DFT results

| Formula | Space group | Theory | Remark | Result |
|---|---|---|---|---|
| Al$_2$PAs | R3m, No. 160 | MACE-MPA-0 (machine-learned potential) | - | cell volume (hexagonal axes) 263.2 Å³; number of formula units Z 3 |
| AsAlNSb | P3m1 | PBE | - | unit-cell volume (Z = 1) 84.86 Å³ |
| YPtGa | Pnma, No. 62 | r2SCAN | - | unit-cell volume (12 atoms) 233.3 Å³ |
| AgInFe$_2$Te$_4$ | I$\bar{4}$2m, No. 121 | MACE-MPA-0 (machine-learned potential) | - | conventional cell volume 500.9 Å³; number of atoms in the cell 16 |
| Na2MgF4 | Pbam | r2SCAN | - | conventional cell volume (Z = 2) 163.7 Å³; volume per atom 11.69 Å³ |
| half-Heusler HfCoSb | - | HSE06+D3 | - | volume of the unit cell (Z = 4) 208.1 Å³ |
| KInSe$_2$ | I$\bar{4}$2d, No. 122 | HSE06 | - | unit cell volume 536.2 Å³; number of formula units Z 4 |
| V$_{11}$Co$_3$ | P6/mmm, No. 191 | r2SCAN | - | volume of the unit cell 176.7 Å³; number of formula units Z 1 |
| V$_2$SSe$_2$Te | P3m1, No. 156 | LDA | doubtful | unit-cell volume (6 atoms) 114.2 Å³; volume per atom 19.03 Å³ |
| LaPS | P2$_1$/m, No. 11 | r2SCAN+rVV10 | - | cell volume 277.0 Å³; number of formula units Z 4 |
| Y$_2$Co$_{12}$P$_7$ | P$\bar{6}$, No. 174 | r2SCAN | - | unit-cell volume (Z = 1) 249.5 Å³ |
| HfIn$_2$Tl | I$\bar{4}$m2, No. 119 | HSE06 | - | cell volume V (Z = 2) 181.7 Å³ |
| Zr$_2$WTi$_2$C$_5$ | R3m, No. 160 | r2SCAN | - | unit cell volume (hexagonal axes, 30 atoms) 339.7 Å³ |
| Cr$_2$MoVN$_4$ | P3m1, No. 156 | r2SCAN | - | cell volume (8 atoms) 69.44 Å³; volume per atom 8.680 Å³ |
| RbBe$_4$As$_3$ | P4/mmm, No. 123 | PBEsol | - | unit cell volume 140.8 Å³; number of formula units Z 1; volume per atom 17.60 Å³ |
| GaBNP | P3m1 | r2SCAN+D3(BJ) | - | volume of the unit cell 47.29 Å³; number of formula units Z 1 |